Computed values

KTlCr2F6 [Fm-3m] by AM05 -> unit-cell volume (Z = 4) 577.5 Å³, volume per atom 14.44 Å³
Ru₃CsO₆ [P2₁/m] by r2SCAN+U -> unit-cell volume 346.2 Å³, number of atoms in the cell 20, volume per atom 17.31 Å³
BC₉N₂ [Cm] by r2SCAN+U+rVV10 -> unit-cell volume 434.9 Å³, number of atoms in the cell 48
LaRuFe2O6 [R3] by SevenNet-l3i5 (machine-learned potential) -> unit-cell volume (hexagonal axes) 363.8 Å³, number of atoms in the cell 30
Re₂SrBa₃O₉ [P6₃/m] by r2SCAN -> unit-cell volume (Z = 2) 464.7 Å³
Al₃PAs₂ [I4̄m2] by SCAN -> unit-cell volume (12 atoms) 264.2 Å³, volume per atom 22.02 Å³
TiRbCsF₆ [P3m1] by PET-MAD-S 1.6 (machine-learned potential) -> unit-cell volume (9 atoms) 154.9 Å³
CrOCl [I4/m] by r2SCAN+rVV10 -> unit-cell volume (24 atoms) 359.8 Å³